First-principles data

Dy₂FeGa₈ [P4/mmm] by PBE => cell volume V 201.1 Å³, number of atoms in the cell 11
SnO₂ [C2/m] by LDA => cell volume 336.2 Å³, number of atoms in the cell 24, volume per atom 14.01 Å³
BaBePH [P3m1] by rVV10+SOC => volume of the conventional unit cell 70.37 Å³, number of atoms in the cell 4, volume per atom 17.59 Å³
Ba₂PF [Pbca] by r2SCAN => conventional cell volume (Z = 8) 939.2 Å³
Cd₁₂Ge₁₇B₈O₅₈ [P-4] by r2SCAN+D3 => unit cell volume 1044 Å³, number of formula units Z 1
Ti₄Si₃Ge [P2/m] by PBEsol => unit cell volume (8 atoms) 116.4 Å³, volume per atom 14.55 Å³
K₂NbI₄F₂ [I4/mmm] by r2SCAN => unit cell volume (Z = 2) 625.7 Å³, volume per atom 34.76 Å³
CaFe2O4-type SrY₂O₄ by r2SCAN+rVV10 => unit cell volume 404.9 Å³, number of atoms in the cell 28, volume per atom 14.46 Å³